Calculated properties

Ba2CaGa2As4 (space group C2/m); r2SCAN+rVV10; bulk modulus divided by modulus of rigidity: 1.73; compressional wave velocity: 3.97 km s⁻¹; transverse wave speed cT: 2.27 km s⁻¹; average speed of sound: 2.52 km s⁻¹; Debye temp.: 251 K; amorphous limit of the lattice thermal conductivity: 0.53 W m⁻¹ K⁻¹
ordered inverse spinel Mg2MnO4; r2SCAN+U; bulk modulus divided by modulus of rigidity: 2.08; compressional wave velocity: 8.38 km s⁻¹; transverse wave speed cT: 4.54 km s⁻¹; average speed of sound: 5.07 km s⁻¹; Debye temp.: 694 K; amorphous limit of the lattice thermal conductivity: 2.1 W m⁻¹ K⁻¹
Pt9InSn2 (space group P4/mmm); r²SCAN (remark: metallic, and in good metals electrons carry most of the heat); bulk modulus divided by modulus of rigidity: 3.09; compressional wave velocity: 4.20 km s⁻¹; transverse wave speed cT: 2.00 km s⁻¹; average speed of sound: 2.25 km s⁻¹; Debye temp.: 264 K; amorphous limit of the lattice thermal conductivity: 0.71 W m⁻¹ K⁻¹
Zr3Fe2 (space group P4/mmm); r²SCAN (remark: metallic, and in good metals electrons carry most of the heat); bulk modulus divided by modulus of rigidity: 2.59; compressional wave velocity: 4.79 km s⁻¹; transverse wave speed cT: 2.42 km s⁻¹; average speed of sound: 2.71 km s⁻¹; Debye temp.: 310 K; amorphous limit of the lattice thermal conductivity: 0.79 W m⁻¹ K⁻¹
CrF3 (space group R-3c); r2SCAN+U; bulk modulus divided by modulus of rigidity: 0.94; compressional wave velocity: 5.22 km s⁻¹; transverse wave speed cT: 3.46 km s⁻¹; average speed of sound: 3.79 km s⁻¹; Debye temp.: 498 K; amorphous limit of the lattice thermal conductivity: 1.3 W m⁻¹ K⁻¹
NbCoIr2 (space group Cmcm); r²SCAN (remark: metallic, and in good metals electrons carry most of the heat); bulk modulus divided by modulus of rigidity: 1.94; compressional wave velocity: 5.43 km s⁻¹; transverse wave speed cT: 3.00 km s⁻¹; average speed of sound: 3.34 km s⁻¹; Debye temp.: 412 K; amorphous limit of the lattice thermal conductivity: 1.1 W m⁻¹ K⁻¹
Cu2InAlTe4 (space group I-4); r2SCAN+rVV10; bulk modulus divided by modulus of rigidity: 2.31; compressional wave velocity: 3.91 km s⁻¹; transverse wave speed cT: 2.05 km s⁻¹; average speed of sound: 2.29 km s⁻¹; Debye temp.: 224 K; amorphous limit of the lattice thermal conductivity: 0.48 W m⁻¹ K⁻¹
Er2S3 (space group Pnma); r²SCAN; bulk modulus divided by modulus of rigidity: 1.85; compressional wave velocity: 4.71 km s⁻¹; transverse wave speed cT: 2.64 km s⁻¹; average speed of sound: 2.94 km s⁻¹; Debye temp.: 318 K; amorphous limit of the lattice thermal conductivity: 0.73 W m⁻¹ K⁻¹
Zr3Ag5 (space group P4/mmm); r²SCAN (remark: metallic, and in good metals electrons carry most of the heat); bulk modulus divided by modulus of rigidity: 2.94; compressional wave velocity: 4.14 km s⁻¹; transverse wave speed cT: 2.00 km s⁻¹; average speed of sound: 2.25 km s⁻¹; Debye temp.: 249 K; amorphous limit of the lattice thermal conductivity: 0.63 W m⁻¹ K⁻¹
CuFe2(PO4)3 (space group R-3c); r2SCAN+U; bulk modulus divided by modulus of rigidity: 2.97; compressional wave velocity: 7.39 km s⁻¹; transverse wave speed cT: 3.56 km s⁻¹; average speed of sound: 4.00 km s⁻¹; Debye temp.: 523 K; amorphous limit of the lattice thermal conductivity: 1.6 W m⁻¹ K⁻¹
1T-HfTe2; r2SCAN+rVV10; bulk modulus divided by modulus of rigidity: 1.31; compressional wave velocity: 2.68 km s⁻¹; transverse wave speed cT: 1.65 km s⁻¹; average speed of sound: 1.82 km s⁻¹; Debye temp.: 172 K; amorphous limit of the lattice thermal conductivity: 0.34 W m⁻¹ K⁻¹
NiRhF4 (space group P-1); r2SCAN+U; bulk modulus divided by modulus of rigidity: 2.56; compressional wave velocity: 5.29 km s⁻¹; transverse wave speed cT: 2.68 km s⁻¹; average speed of sound: 3.01 km s⁻¹; Debye temp.: 395 K; amorphous limit of the lattice thermal conductivity: 1.2 W m⁻¹ K⁻¹
TiVS3 (space group R-3); r²SCAN; bulk modulus divided by modulus of rigidity: 1.56; compressional wave velocity: 6.81 km s⁻¹; transverse wave speed cT: 4.00 km s⁻¹; average speed of sound: 4.44 km s⁻¹; Debye temp.: 507 K; amorphous limit of the lattice thermal conductivity: 1.2 W m⁻¹ K⁻¹
CaAg2GaS4 (space group I-42m); r²SCAN (remark: metallic, and in good metals electrons carry most of the heat); bulk modulus divided by modulus of rigidity: 2.91; compressional wave velocity: 4.39 km s⁻¹; transverse wave speed cT: 2.13 km s⁻¹; average speed of sound: 2.40 km s⁻¹; Debye temp.: 259 K; amorphous limit of the lattice thermal conductivity: 0.64 W m⁻¹ K⁻¹
PbCo3(P2O7)2 (space group P21/c); r2SCAN+U; bulk modulus divided by modulus of rigidity: 2.12; compressional wave velocity: 5.86 km s⁻¹; transverse wave speed cT: 3.15 km s⁻¹; average speed of sound: 3.52 km s⁻¹; Debye temp.: 461 K; amorphous limit of the lattice thermal conductivity: 1.3 W m⁻¹ K⁻¹
Y2Cu4ZnSi3 (space group P-4m2); r²SCAN (remark: metallic, and in good metals electrons carry most of the heat); bulk modulus divided by modulus of rigidity: 1.83; compressional wave velocity: 5.82 km s⁻¹; transverse wave speed cT: 3.27 km s⁻¹; average speed of sound: 3.64 km s⁻¹; Debye temp.: 433 K; amorphous limit of the lattice thermal conductivity: 1.1 W m⁻¹ K⁻¹